Calculated properties

[B3LYP] cubic Rb2SiH6 (Fm-3m), on the lattice of Cs2SiH6: calculated band gap E_g = 3.5 eV
[HSE06] rhombohedral In5Al2As4P3 (R3m), +2.25% shear strain between [1-100] and [0001]: calculated minimum vertical band gap = 1.055 eV, energy relative to the unstrained structure = 1.272 meV/atom, tangential stress = 0.710 GPa
[r2SCAN shifted to the HSE06 gap] orthorhombic NaCuHfSe2S (Cmcm): calculated blueshift of the absorption onset from the bandgap = 0.15 eV, photon energy at which the direct absorption coefficient reaches 10 μm⁻¹ = 2.59 eV, 589 nm absorption coefficient due to k-conserving transitions = 6.2 per μm, ideal PCE at 0.5 μm absorber thickness (direct transitions only) = 28.8 %
[r2SCAN + SOC] sinhalite (MgAlBO4), conduction-band electrons: thermopower at 600 K for a doping level of 1e+18 cm⁻³ = -486 μV K⁻¹, thermopower at 600 K for a doping level of 1e+19 cm⁻³ = -291 μV K⁻¹, thermopower at 600 K for a doping level of 1e+20 cm⁻³ = -119 μV K⁻¹